Simulation summary

## Fe8Cu (space group I4/mmm)
DFT (r2SCAN) results
shear modulus: 50.9 GPa
Young's modulus: 139 GPa
Poisson ratio: 0.37
density: 8.00 g/cm³
hydrostatic bulk modulus: 171 GPa
universal anisotropy index: 5.8

## SrYSb (space group I4/mmm)
r²SCAN+rVV10 results
shear modulus: 26.3 GPa
Young's modulus: 65.2 GPa
Poisson ratio: 0.24
density: 4.98 g/cm³
hydrostatic bulk modulus: 41.5 GPa
universal anisotropy index: 0.22

## YCuGa3 (space group I-4m2)
DFT (r2SCAN) results
shear modulus: 53.0 GPa
Young's modulus: 134 GPa
Poisson ratio: 0.27
density: 6.86 g/cm³
hydrostatic bulk modulus: 95.3 GPa
universal anisotropy index: 0.02

## Tm4RhIn (space group F-43m)
DFT (r2SCAN) results
shear modulus: 36.4 GPa
Young's modulus: 93.2 GPa
Poisson ratio: 0.28
density: 9.90 g/cm³
hydrostatic bulk modulus: 70.8 GPa
universal anisotropy index: 0.00

## La4Ge2Te (space group I-42d)
DFT (r2SCAN) results
shear modulus: 27.1 GPa
Young's modulus: 68.2 GPa
Poisson ratio: 0.26
density: 6.44 g/cm³
hydrostatic bulk modulus: 47.2 GPa
universal anisotropy index: 0.19

## Y2Zn5Ga3 (space group P-4m2)
DFT (r2SCAN) results
shear modulus: 41.7 GPa
Young's modulus: 108 GPa
Poisson ratio: 0.29
density: 6.62 g/cm³
hydrostatic bulk modulus: 85.8 GPa
universal anisotropy index: 0.38

## Zr8C4O (space group P-4m2)
DFT (r2SCAN) results
shear modulus: 106 GPa
Young's modulus: 263 GPa
Poisson ratio: 0.24
density: 6.40 g/cm³
hydrostatic bulk modulus: 166 GPa
universal anisotropy index: 0.13

## β-MgPd3 (space group Pm-3m)
DFT (r2SCAN) results
shear modulus: 41 GPa
Young's modulus: 113 GPa

## Sc2S3 (space group C2/m)
DFT (r2SCAN) results
shear modulus: 43.2 GPa
Young's modulus: 105 GPa
Poisson ratio: 0.22
density: 2.90 g/cm³
hydrostatic bulk modulus: 61.3 GPa
universal anisotropy index: 0.10
experimental value: Sc2S3 (Fddd): density = 2.91 g/cm³

## CsNa2Ge2Cl7 (space group Fmm2)
DFT (r2SCAN) results
shear modulus: 8 GPa
Young's modulus: 21 GPa

## CoVSe2 (space group P-4m2)
r²SCAN+rVV10 results
shear modulus: 21.9 GPa
Young's modulus: 53.7 GPa
Poisson ratio: 0.22
density: 5.47 g/cm³
hydrostatic bulk modulus: 27.5 GPa
universal anisotropy index: 2.0

## Gd5Ru2O12 (space group C2/m)
DFT (r2SCAN) results
shear modulus: 69.3 GPa
Young's modulus: 182 GPa
Poisson ratio: 0.31
density: 7.59 g/cm³
hydrostatic bulk modulus: 161 GPa
universal anisotropy index: 0.17

## Ba3CuPtO6 (space group C2/c)
DFT (r2SCAN) results
shear modulus: 43.9 GPa
Young's modulus: 115 GPa
Poisson ratio: 0.31
density: 7.37 g/cm³
hydrostatic bulk modulus: 98.6 GPa
universal anisotropy index: 0.37

## Sc3Ge2 (space group R-3)
DFT (r2SCAN) results
shear modulus: 53.6 GPa
Young's modulus: 131 GPa
Poisson ratio: 0.23
density: 4.45 g/cm³
hydrostatic bulk modulus: 78.2 GPa
universal anisotropy index: 0.33

## FeNb4Te4 (space group Pbam)
r²SCAN+rVV10 results
shear modulus: 19.2 GPa
Young's modulus: 47.3 GPa
Poisson ratio: 0.23
density: 6.65 g/cm³
hydrostatic bulk modulus: 22.2 GPa
universal anisotropy index: 3.7

## La2ZnNiO6 (space group R-3)
r²SCAN+U results
shear modulus: 61.8 GPa
Young's modulus: 166 GPa
Poisson ratio: 0.34
density: 7.19 g/cm³
hydrostatic bulk modulus: 175 GPa
universal anisotropy index: 0.83